First-principles data

Co2NiPt4Cu2 [P-3m1] by r²SCAN => E_form -0.05 eV/atom